DFT results

formula, symmetry, method, remark, total magnetic moment [μB per formula unit]
Mn2CoNiSb2, "R3m, No. 160", PW91, another spin order may be lower, 7.00